DFT results

Be2SiCN4 (I-4) | HSE06 | cell volume 114.5 Å³ | number of atoms in the cell 16 | volume per atom 7.155 Å³
CuAl2AsSe2 (I-4m2) | r2SCAN | cell volume 264.2 Å³ | number of atoms in the cell 12
tetragonal CaWO$_4$ | rev-vdW-DF2 | cell volume 312.7 Å³ | number of atoms in the cell 24 | volume per atom 13.03 Å³
monoclinic HfSSe (C2/m) | PBE+D3(BJ) (remark: doubtful) | cell volume (Z = 4) 275.5 Å³
monoclinic Au$_2$CdGeS$_3$Te (Cm) | r2SCAN | cell volume (Z = 2) 398.8 Å³
trigonal Nb$_7$MoC$_4$ (P3m1) | PET-MAD-S 1.6 (machine-learned potential) | cell volume (12 atoms) 167.4 Å³ | volume per atom 13.95 Å³
tetragonal Ag$_2$CdSiO$_4$ (I-4) | r2SCAN | cell volume 212.5 Å³ | number of formula units Z 2
orthorhombic CoTaSi$_2$ (Pmmm) | r2SCAN | cell volume 51.96 Å³ | number of atoms in the cell 4
monoclinic Li$_3$Zn$_3$ScTi$_5$O$_{16}$ (P2$_1$) | HSE06 | cell volume (Z = 2) 595.3 Å³
hexagonal TaZrSe$_2$ (P6$_3$/mmc) | PBEsol | cell volume 167.0 Å³ | number of atoms in the cell 8
Ca2PtSi (P21/m) | HSE06 | cell volume (8 atoms) 197.7 Å³
orthorhombic KRbCl$_2$F$_2$ (Cmcm) | SevenNet-l3i5 (machine-learned potential) | cell volume 600.2 Å³ | number of formula units Z 4